According to mBEEF, VSe [Cmcm] has a unit cell volume of 147.2 Å³ and a number of formula units Z of 4.
According to PBEsol, Pb₂SnNb₃O₉ [Cmmm] has a unit cell volume of 393.1 Å³ and a number of atoms in the cell of 30.